We ran r²SCAN+rVV10 on CmSCl (P2$_{1}$/c, No. 14) and found that its nearest neighbours (Cm–S) is 2.76 Å and its nearest neighbours (Cm–Cl) is 2.84 Å.

We ran r2SCAN meta-GGA on Zr$_{4}$InN$_{3}$ (P6$_{3}$/mmc, No. 194) and found that its reflectance (450 nm) is 58 %, its reflectance (550 nm) is 66 %, its reflectance (633 nm) is 62 % and its reflectance (650 nm) is 62 %.

We ran SevenNet-l3i5 (machine-learned potential) on Au$_{6}$GdSi$_{2}$ (P4/mmm, No. 123) and found that its energy of formation is -0.31 eV per atom.

We ran r²SCAN+rVV10 on tetragonal NbAs(001) grown on cubic MgCu$_{2}$(100) and found that its shortest distance across is 2.65 Å.

We ran r²SCAN+rVV10 on KBBr4 (Pmn21) and found that its energy above hull is 15 meV/atom, its cohesive energy is 3.24 eV/atom and its density is 3.36 g/cm³.

When CrPaAs$_{2}$O$_{8}$ (Cm, No. 8) is calculated with r²SCAN+U, the sizes of spin moments (with spin-orbit coupling, Cr) is 3.30 μB, the sizes of spin moments (with spin-orbit coupling, Pa) is 0.69 μB and the net spin moment (with spin-orbit coupling) is 3.19 μB per formula unit.

When GaRhSr (Pnma, No. 62) is calculated with r2SCAN meta-GGA, the field gradient Vzz (Sr) is -3.50 ×10²¹ V/m², the field gradient's asymmetry (Sr) is 0.57, the quadrupole coupling size (Sr) is 25.8 MHz, the highest NQR line (Sr) is 4.19 MHz, the field gradient Vzz (Rh) is 5.25 ×10²¹ V/m² and the field gradient's asymmetry (Rh) is 0.92.

We ran r2SCAN meta-GGA on Ti2GaSi (Amm2) and found that its resistivity times mean free path along worst axis is 24.3 ×10⁻¹⁶ Ω m².

When indium substituting for silver (In$_\text{Ag}$) (next to 7 Ag and 6 Cu) in Cu$_{3}$Ag$_{5}$ (Pmm2, No. 25) (1-in-20 replacement) is calculated with GGA-PBEsol, the density of states within about 0.4 eV of the Fermi level is 0.288 states/eV per atom.

We ran r2SCAN meta-GGA on PtCoSc$_{2}$ (P4/mmm, No. 123) and found that its absorption of a small sphere in water (400 to 700 nm) is 16 μm²/μm³ and its absorption of a small sphere in water (700 to 1350 nm) is 8.2 μm²/μm³.

When AuSbSe (Cm, No. 8) is calculated with r²SCAN+rVV10, the mean Bader charge (Au) is -0.31 e, the mean Bader charge (Sb) is 0.74 e and the mean Bader charge (Se) is -0.43 e.

We ran HSE06 hybrid DFT on MnOSe (Pnma, No. 62) and found that its calculated layer band gap is 0.57 eV.

We ran GGA-PBEsol on IrNbTa$_{2}$ (P4$_{2}$/mmc, No. 131) and found that its elastic constant C33 is 495.3 GPa, its elastic constant C44 is 96.43 GPa, its Poisson's ratio (Hill average) is 0.290, its longitudinal speed of sound in a polycrystal is 5.114 km/s, its transverse speed of sound in a polycrystal is 2.780 km/s and its elastic Debye temperature is 361.1 K.

We ran r²SCAN+rVV10 on NiCe$_{6}$Br$_{10}$ (P$\bar{1}$, No. 2) and found that its net moment is 0.00 μB per atom.

We ran r2SCAN meta-GGA on CuPd$_{4}$Ta (C2/m, No. 12) and found that its electrons per atom (filled shells, Ta 5d) is 3.7, its band centre from the Fermi level (filled shells, Ta 5d) is -3.43 eV, its electrons per atom (filled shells, Pd 4d) is 9.3, its band centre from the Fermi level (filled shells, Pd 4d) is -3.32 eV, its electrons per atom (filled shells, Cu 3d) is 9.7 and its band centre from the Fermi level (filled shells, Cu 3d) is -2.70 eV.

When CaSrBa$_{3}$ (Cmcm, No. 63) is calculated with r2SCAN meta-GGA, the bulk modulus is 10 GPa.